Calculated properties

Holes in Ni2In-type SrF2 (P63/mmc) was studied in r2SCAN with spin–orbit coupling, where its S at carrier concentration 1e+18 cm⁻³ and T = 600 K equals 802 μV K⁻¹, its S at carrier concentration 1e+19 cm⁻³ and T = 600 K equals 604 μV K⁻¹, its S at carrier concentration 1e+20 cm⁻³ and T = 600 K equals 406 μV K⁻¹ and its S at carrier concentration 1e+21 cm⁻³ and T = 600 K equals 218 μV K⁻¹. Within r2SCAN, Sr3Ga2P4 (C2/c) is found to have an incompressibility of 54 GPa. Within DD-RSH-CAM, interstitial H in SrZrF6 (Cmme) is found to have a (1+/1−) defect level above the top of the valence band of 8.86 eV and a (1+/1−) defect level below the bottom of the conduction band of 3.72 eV. intermetallic Ti<sub>4</sub>TaPd<sub>3</sub> (P4/mmm, No. 123) was studied in r2SCAN+SOC, where its electronic DOS in a window of about ±0.2 eV centered on the Fermi energy equals 1.074 states/eV per atom. Within r2SCAN, tetragonal Ba₄PuN₅ (I4, No. 79) is found to have an average Bader charge of Ba of 1.35 e, an average Bader charge of Pu of 2.13 e and an average Bader charge of N of -1.51 e. zinc-blende cadmium(II) telluride (temperature: 600, bands: hse06, carriers: electrons, doping: 19) was studied in perturbation theory (r2SCAN), where its ε<sub>∞</sub> used in AMSET equals 7.5. Within r2SCAN, La5Ni2Au5 (C2/m) is found to have a DOS(E<sub>F</sub>) (with SOC) of 0.64 per eV per atom. Pd(110) on top of Ru<sub>2</sub>Si(001) was studied in r2SCAN+rVV10, where its work of interfacial separation equals 4.59 J m⁻², its shortest distance across the interface equals 2.46 angstrom and its work function difference (Pd minus Ru<sub>2</sub>Si) equals 0.227 eV. Within r2SCAN, ScHfN<sub>2</sub> (scandium hafnium nitride) (R-3m, No. 166) is found to have a modulus of rigidity of 186 GPa, a Young's modulus (Y) of 444 GPa, a Poisson's ratio of 0.20, a crystal density of 9.10 g cm⁻³, a bulk modulus of 244 GPa and a universal anisotropy of 0.02. Within r2SCAN+rVV10, Sn(110) on top of LiPd(10-11), coincidence cell 4 is found to have a work of interfacial separation of 2.04 J m⁻², a shortest distance across the interface of 2.64 angstrom and a work function difference (Sn minus LiPd) of 0.879 eV. Within r2SCAN+rVV10, a-SiN<sub>1.222</sub> (ρ = 2.805 g/cm³) (remark: a learned potential made the glass) is found to have an amorphous limit of thermal conductivity (Cahill–Pohl) at 300 K of 1.5 W/mK, a κ<sub>min</sub> (Cahill-Pohl, high-T limit) of 2.3 W/mK, a compressional wave velocity of 9.89 km/s and a transverse sound velocity of 5.98 km/s. Ga1 In1 La1 Pd2 Sc1 (P2/c, No. 13) (2 + 2 superlattice) was studied in PBEsol, where its electronic DOS in a window of about ±0.4 eV centered on the Fermi energy equals 0.677 states/eV per atom. PdSn<sub>2</sub>O<sub>6</sub> (palladium tin oxide) (P4<sub>2</sub>/mnm, No. 136) was studied in r2SCAN, where its modulus of rigidity equals 94 GPa. Within r2SCAN, Ba<sub>3</sub>Ga<sub>2</sub>O<sub>6</sub> (barium gallium oxide) (I4/mmm, No. 139) is found to have a crystal density of 6.328 g cm⁻³, an average nearest-neighbor distance ⟨d<sub>NN</sub>⟩ of 2.160 angstrom, a cell length a of 3.961 angstrom, a c-axis length of 21.65 angstrom and a mean distance between the gallium site and the 5 closest atoms of 1.989 angstrom. Within PET-OMAD-S (machine-learned potential), HfTiGaC (hafnium titanium gallium carbide) (P-3m1, No. 164) is found to have a frequency of the lowest Γ-point optical mode (negative values denote imaginary frequencies) of 70.11 1/cm. Within r2SCAN+U, La<sub>2</sub>MnCrO<sub>6</sub> (lanthanum manganese chromium oxide) (P-1, No. 2) is found to have a Néel transition temperature of 95 K, a mean-field ordering temperature of 137 K, a Curie-Weiss temperature θ<sub>CW</sub> of -68 K, a width of the magnon spectrum of 30 meV, a maximum spin wave speed c<sub>max</sub> of 6.0 km/s and a slowest magnon speed of 4.9 km/s. LaIr<sub>2</sub>B<sub>2</sub> (lanthanum iridium boride) (Fddd, No. 70) was studied in r2SCAN (remark: without LO-TO splitting), where its highest Γ-point phonon frequency equals 782 1/cm. intermetallic FePt<sub>3</sub>Ni<sub>4</sub> (Immm, No. 71) was studied in r2SCAN, where its magnetic moment per atom equals 1.0 Bohr magnetons per atom. intermetallic ScHf<sub>2</sub>Ag (Pmma, No. 51) was studied in r2SCAN, where its Drude plasma frequency equals 3.09 eV, its v<sub>F</sub>,rms equals 3.32 ×10⁵ m/s, its electrical resistivity times electron MFP equals 18.4 ×10⁻¹⁶ Ω m², its ω<sub>p</sub>,min equals 2.56 eV, its ω<sub>p</sub>,max equals 3.36 eV and its ρ<sub>0λ</sub> along the best axis equals 15.7 ×10⁻¹⁶ Ω m². Within r2SCAN+rVV10, Cs<sub>3</sub>SrCd<sub>2</sub>Cl<sub>9</sub> (cesium strontium cadmium chloride) (P-3m1, No. 164) is found to have a ΔE(VB1–VB2) of 0.00 eV. Y2ScN3 (P-3m1) was studied in HSE06, where its theoretical direct band gap equals 1.63 eV and its theoretical energy gap including spin-orbit interaction equals 0.97 eV. Within r2SCAN+rVV10 with HSE06 band edges, a CaI<sub>2</sub>(0001)/Ca<sub>2</sub>AsI(10-11) junction, coincidence cell 2 is found to have a valence band lineup (CaI<sub>2</sub> measured from Ca<sub>2</sub>AsI) of -2.81 eV and a conduction band lineup (CaI<sub>2</sub> measured from Ca<sub>2</sub>AsI) of -0.633 eV. Ti<sub>7</sub>O<sub>13</sub> (titanium oxide) (P-1, No. 2) was studied in r2SCAN+U, where its average Bader charge of Ti equals 2.31 e and its average Bader charge of O equals -1.24 e. Within HSE06, TiV3C2 (P3m1) is found to have an electronic DOS in a window of about ±0.2 eV centered on the Fermi energy of 0.490 states/eV per atom.